[r²SCAN+rVV10] tetragonal ThGeO4 [I41/a, No. 88]: unit cell volume (24 atoms) = 304.1 Å³
[GGA-PBE] MnO2 [P42nm]: volume of the conventional unit cell = 56.53 Å³, number of atoms in the cell = 6
[LDA] fcc Ca [Fm-3m, No. 225]: conventional cell volume = 151.9 Å³, number of atoms in the cell = 4
[AM05] cubic LaC2 (lanthanum carbide) [Fm-3m, No. 225]: cell volume V (Z = 4) = 204.7 Å³, volume per atom = 17.06 Å³
[r²SCAN] orthorhombic intermetallic NbZnGa [Amm2, No. 38]: volume of the conventional unit cell = 360.2 Å³, number of atoms in the cell = 24
[PET-OMat-S (machine-learned potential)] tetragonal CdZnSi2As4 [I-4, No. 82]: unit cell volume = 376.3 Å³, number of atoms in the cell = 16
[r²SCAN] monoclinic MoB2O6 [C2, No. 5]: volume of the conventional unit cell (Z = 2) = 222.7 Å³, volume per atom = 12.37 Å³
[GGA-PBEsol] trigonal Be2HgZnTe4 (beryllium mercury zinc telluride) [P3m1, No. 156]: unit-cell volume = 211.0 Å³, number of atoms in the cell = 8, volume per atom = 26.38 Å³